crystal & space group & case & method & result \\
\hline
HfKS2F & P2_1/m, #11 & Hf-on-K antisite defect, at the chemical potential limit most favorable to the defect & r2SCAN with HSE06 band edges & formation energy with Fermi level at valence band top (charge +2) -1.71 eV \\
wurtzite BN & - & B-on-N antisite defect, at the chemical potential limit most favorable to the defect & r2SCAN with HSE06 band edges & formation energy with Fermi level at valence band top (charge +2) 3.73 eV; formation energy with Fermi level at valence band top (charge +1) 4.10 eV; formation energy with Fermi level at valence band top (charge 0) 5.55 eV; formation energy with Fermi level at valence band top (charge -1) 7.89 eV; formation energy with Fermi level at valence band top (charge -2) 11.82 eV \\